{"compound": "TiMoSi2", "space_group": "P21/m", "method": "DFT-PBEsol", "volume of the conventional unit cell (8 atoms) [Å³]": 113.5}
{"compound": "Ga₇P₆Sb", "space_group": "R3m", "method": "GFN1-xTB (tight binding)", "cell volume (hexagonal axes, 42 atoms) [Å³]": 980.6}
{"compound": "Pd₆Au₅Ge", "space_group": "Immm", "method": "DFT-r2SCAN", "volume of the unit cell [Å³]": 385.0, "number of atoms in the cell": 24}
{"compound": "La2InGa", "space_group": "P4/mmm", "method": "DFT-PBEsol", "unit cell volume (4 atoms) [Å³]": 110.0, "volume per atom [Å³]": 27.50}
{"compound": "Sn₂SeO₃", "space_group": "R3̄m", "method": "WC", "unit cell volume (hexagonal axes) [Å³]": 623.5, "number of atoms in the cell": 36}
{"compound": "B₆N₅As", "space_group": "Cm", "method": "GFN1-xTB (tight binding)", "unit cell volume (24 atoms) [Å³]": 258.6}
{"compound": "tetragonal rutile VO₂", "method": "DFT-PBE", "unit cell volume (6 atoms) [Å³]": 60.36}
{"compound": "Sr₂ZrPd₃Sb₄", "space_group": "P4̄m2", "method": "HISS", "cell volume V (Z = 1) [Å³]": 243.5}
{"compound": "Cs₂Te₂S", "space_group": "Pnma", "method": "HSEsol", "cell volume [Å³]": 775.8, "number of atoms in the cell": 20}
{"compound": "rock-salt SrTe", "space_group": "Fm-3m", "method": "MACE-MPA-0 (machine-learned potential)", "volume of the unit cell [Å³]": 302.9, "number of formula units Z": 4}
{"compound": "AlCu₅", "space_group": "P2/m", "method": "DFT-HSE06", "volume of the unit cell [Å³]": 74.45, "number of atoms in the cell": 6}
{"compound": "ZrSn₂S₅Se", "space_group": "P3m1", "method": "PET-OMat-S+D3(BJ) (machine-learned potential)", "cell volume V (9 atoms) [Å³]": 205.9}
{"compound": "Co₉Ag₂Cu", "space_group": "Pm", "method": "PET-OMat-S (machine-learned potential)", "unit-cell volume (12 atoms) [Å³]": 145.4}
{"compound": "SrPd₂Ga", "space_group": "R3̄m", "method": "DFT-PBEsol", "cell volume V (hexagonal axes) [Å³]": 256.9, "number of formula units Z": 3}
{"compound": "smirnite (Bi₂O₂(TeO₃))", "method": "r2SCAN+rVV10", "volume of the conventional unit cell [Å³]": 1043, "number of atoms in the cell": 64}
{"compound": "ZnTe", "space_group": "R3m", "method": "DFT-PBEsol", "volume of the conventional unit cell (hexagonal axes) [Å³]": 837.0, "number of atoms in the cell": 30, "volume per atom [Å³]": 27.90}
{"compound": "BaTaAg", "space_group": "P2₁/m", "method": "DFT-r2SCAN", "volume of the conventional unit cell (72 atoms) [Å³]": 2149}
{"compound": "Rb₂NaRhF₆", "space_group": "Fm3̄m", "method": "PET-MAD-S 1.6+D3(BJ) (machine-learned potential)", "conventional cell volume [Å³]": 597.1, "number of atoms in the cell": 40}
{"compound": "Sr2Au17", "space_group": "R-3m", "method": "DFT-r2SCAN", "volume of the conventional unit cell (hexagonal axes, 57 atoms) [Å³]": 1137}
{"compound": "BaMg₂In₂N₄", "space_group": "P4/m", "method": "DFT-r2SCAN", "unit cell volume [Å³]": 275.6, "number of formula units Z": 2, "volume per atom [Å³]": 15.31}
{"compound": "PdBr₃", "space_group": "C2/m", "method": "optB88-vdW", "unit cell volume [Å³]": 436.5, "number of formula units Z": 4, "volume per atom [Å³]": 27.28}
{"compound": "BaLaIn2", "space_group": "I4/mmm", "method": "DFT-r2SCAN", "unit cell volume (Z = 4) [Å³]": 530.2}
{"compound": "NaW₂N₃", "space_group": "R3̄m", "method": "DFT-r2SCAN", "unit cell volume (hexagonal axes, 18 atoms) [Å³]": 188.8}
{"compound": "KLiCdO₂", "space_group": "P3m1", "method": "MACE-MPA-0 (machine-learned potential)", "unit cell volume (Z = 1) [Å³]": 76.16}